DFT results

| compound | space group | functional | result |
|---|---|---|---|
| Sr4GeBi | No. 15 | DFT (r2SCAN) | states at Fermi level with spin-orbit coupling 0.19 per eV per atom |
| Ba2CuZnSn2 | P-6m2 | DFT (r2SCAN) | states at Fermi level with spin-orbit coupling 0.39 per eV per atom |
| FrPu2F8 | No. 12 | DFT (r2SCAN) | states at Fermi level with spin-orbit coupling 0.80 per eV per atom |
| La4RuPt | C2/c | DFT (r2SCAN) | states at Fermi level with spin-orbit coupling 0.93 per eV per atom; cohesive energy with spin-orbit coupling 5.01 eV/atom |